| Formula | Symmetry | System | experiment | Method | Remark | Result |
|---|---|---|---|---|---|---|
| C₁₄H₂₀CaO₂ | #43 | - | - | r²SCAN+rVV10 | - | E_form -0.22 eV atom⁻¹ |
| AlCu₂Ru | #216 | - | - | DFT (LDA) | - | V/N 12.1 Å³ per atom |
| ScYAs | #139 | - | - | DFT-r2SCAN | - | Y local moment 0.22 μ_B; Sc local moment 0.53 μ_B |
| SnCoCl₅F | #1 | - | - | PBEsol+DMFT | - | maximum PM-phase persistent d-shell moment 2.968 μ_B; largest instantaneous d-electron local moment 2.979 μ_B |
| SrMnSe₂O₈ | #148 | - | - | r²SCAN+U | - | energy above the convex hull 81 meV atom⁻¹; mass per unit volume 4.48 g/cm^3 |
| Ga₇P₃As₂Sb₂ | #160 | - | - | PET-OMat-S (machine-learned potential) | - | VRH shear modulus G 35.90 GPa; isotropic Young's modulus in the Voigt–Reuss–Hill (VRH) scheme 89.30 GPa; C11 109.4 GPa; C12 33.03 GPa; C13 28.52 GPa; C33 123.8 GPa |
| β-gallia | - | C–Sn defect pair (C_O–Sn_Ga) | - | DFT-HSE06 | - | (+/−) transition level above the valence band 3.17 eV; (+/−) transition level below the conduction band 1.01 eV |
| FeZr₂Mg | #123 | - | - | r²SCAN with spin–orbit coupling | - | magnetocrystalline anisotropy constant 0.19 MJ/m³ |
| GaCrTiC | #164 | - | - | DFT-r2SCAN | - | unsigned quadrupole coupling constant (QCC) of Cr 4.72 MHz; position of the highest-frequency peak in the chromium NQR spectrum 2.36 MHz; gallium electric field gradient (Vzz) -15.0 ×10²¹ V/m²; EFG asymmetry parameter η at the Ga site 0.00; unsigned quadrupole coupling constant (QCC) of Ga 62.1 MHz; position of the highest-frequency peak in the gallium NQR spectrum 31.0 MHz |
| ordered Hf₀.₅Zr₀.₅N | #194 | - | - | DFT-r2SCAN | - | compression modulus 263 GPa |
| CaGeSe2 | Pmn21 | - | - | r²SCAN+rVV10 | - | E_form -1.23 eV atom⁻¹ |
| 4H-carborundum | - | P–vacancy defect pair (P_Si–V_C) | - | DFT-r2SCAN | - | minimum computed energy of the pair at 3.61 Å relative to the pair at its shortest separation (total charge +1) 1.14 eV; minimum computed energy of the pair at 3.62 Å relative to the pair at its shortest separation (total charge +1) 1.10 eV |
| ZnScAlO4 | Imma | - | - | DFT-r2SCAN | - | V/N 10.6 Å³ per atom |
| beta-trisilicon tetranitride | #176 | C–O defect pair (C_Si–Oᵢ) | - | DFT-HSE06 | C_Si–O_i(-4) can rearrange into a lower defect; some electrons of C_Si–O_i(-4) may be the host's own; C_Si–O_i(-4) may not be converged; C_Si–O_i can rearrange into a lower defect | metastable (3−/4−) transition level above the valence band 4.98 eV; metastable (3−/4−) transition level below the conduction band 0.80 eV |
| BiAg₃Rb₂CsSb | #160 | - | - | DFT-r2SCAN | - | V/N 35.5 Å³ per atom |
| amorphous Sb17Sn5Se78 | - | - | - | r²SCAN+rVV10 | a learned potential made the glass; this method failed its lab check; its conductivities tend to be low | κAF at room temperature 0.139 W/(m K); thermal diffusivity at room temperature 0.107 mm²/s |
| Ga₆Fe₆Tm | #71 | - | - | DFT-r2SCAN | - | V/N 14.1 Å³ per atom |
| Li2Ni3SiO6 | C2/m | - | - | DFT-r2SCAN | - | theoretical bandgap energy 2.13 eV |
| yttrium ultraphosphate | #15 | F substituting for O (F_O), Wyckoff site 8f, x = 0.08, y = 0.07, z = 0.09, optimal growth conditions for forming this defect | - | r²SCAN with HSE06 band edges | - | formation energy ΔEf with the Fermi level at the center of the bandgap 0.96 eV |
| strontium pyroantimonate | #74 | - | - | DFT-r2SCAN | - | mass per unit volume 5.87 g/cm^3; E_compound − E_competing phases -52 meV atom⁻¹; cohesion energy 4.93 eV atom⁻¹ |
| Ba2CeCu2Te5 | C2/m | - | - | DFT-HSE06 | - | theoretical bandgap energy 0.00 eV |
| NH₄InI₃ | #25 | - | - | r²SCAN+rVV10 | - | average partial charge on nitrogen by Bader partitioning -1.13 e; average partial charge on hydrogen by Bader partitioning 0.49 e; average partial charge on indium by Bader partitioning 0.91 e; average partial charge on iodine by Bader partitioning -0.58 e |
| hexagonal Ru(101̄0)/cubic Si(100) contact | - | - | Ru on Si: Schottky barrier for electrons = 0.76 eV (300 K, n-type; average where reported values spread) | r²SCAN+rVV10 with HSE06 band edges | this method failed a lab check: a barrier's change between two metals on one substrate | φBn 0.54 eV; φBp 0.57 eV |
| cristobalite-type PNO | #24 | biaxially strained by -1% in the (010) plane | - | DFT-r2SCAN | - | V/N 12.1 Å³ per atom |
| VTaO₅ | #14 | vanadium monovacancy (v_V), reduced coordinates (0.15, 0.74, 0.56), position 4e | - | r²SCAN with HSE06 band edges | - | number of singly occupied orbitals in the +2 charge state 1; number of singly occupied orbitals in the +1 charge state 0.00; number of singly occupied orbitals in the 0 charge state 1; number of singly occupied orbitals in the -1 charge state 2; number of singly occupied orbitals in the -5 charge state 0.00 |
| indium titanate | #62 | Al substituting for Ti (Al_Ti), at the chemical potential limit most favorable to the defect | - | r²SCAN with HSE06 band edges | further charges may be stable | formation energy in the -1 charge state with the Fermi level at the valence band maximum 2.77 eV |
| tungsten hemiboride | #140 | (312) face | - | RPBE | - | surface energy σ 3.10 J m⁻² |
| Pt₆NiCo₂ | #69 | - | - | DFT-r2SCAN | - | Co local moment 2.28 μ_B; Ni local moment 1.04 μ_B |
| CdBaO₂ | #152 | - | - | DFT-HSE06 | - | wavenumber of the lowest-lying optical phonon at the Brillouin zone centre (negative if imaginary) 30.89 1/cm |
| Bi₅LaO₉ | #8 | valence-band holes | - | r²SCAN with spin–orbit coupling | - | maximum power factor per unit relaxation time (PF/τ) at room temperature 9.6 ×10¹⁰ W/(m K² s); maximum power factor per unit relaxation time (PF/τ) at 600 K 11 ×10¹⁰ W/(m K² s); maximum power factor per unit relaxation time (PF/τ) at 900 K 12 ×10¹⁰ W/(m K² s) |
| Cs2KZrOF5 | I4mm | - | - | DFT-r2SCAN | - | VRH shear modulus G 18.47 GPa; isotropic Young's modulus in the Voigt–Reuss–Hill (VRH) scheme 47.52 GPa; C11 59.02 GPa; C12 34.27 GPa; C13 19.17 GPa |
| InY₆Se₃S₂ | #12 | - | - | DFT-r2SCAN | - | theoretical bandgap energy 0.00 eV |